{"compound": "orthorhombic Cs3In2Bi3", "space_group": "Cmcm, No. 63", "method": "r2SCAN+rVV10", "energy above hull [meV/atom]": 29, "cohesive energy [eV/atom]": 2.37, "states at Fermi level [per eV per atom]": 0.03, "unenhanced Sommerfeld coefficient [mJ/(mol K²)]": 0.64, "density [g/cm³]": 6.33, "formation energy with spin-orbit coupling [eV/atom]": -0.480}
{"compound": "orthorhombic SrAg2Al5", "space_group": "Immm, No. 71", "method": "r²SCAN", "energy above hull [meV/atom]": 18, "cohesive energy [eV/atom]": 3.40, "states at Fermi level [per eV per atom]": 0.26, "unenhanced Sommerfeld coefficient [mJ/(mol K²)]": 4.80, "density [g/cm³]": 4.59}
{"compound": "orthorhombic VNiPd", "space_group": "Pmmn, No. 59", "method": "r²SCAN", "energy above hull [meV/atom]": 37, "cohesive energy [eV/atom]": 4.71, "states at Fermi level [per eV per atom]": 0.68, "unenhanced Sommerfeld coefficient [mJ/(mol K²)]": 4.83, "density [g/cm³]": 9.36}
{"compound": "A-site-ordered perovskite BaLaCo2O6", "method": "r²SCAN", "energy above hull [meV/atom]": 85, "cohesive energy [eV/atom]": 5.47, "states at Fermi level [per eV per atom]": 0.38, "unenhanced Sommerfeld coefficient [mJ/(mol K²)]": 9.0, "density [g/cm³]": 7.03}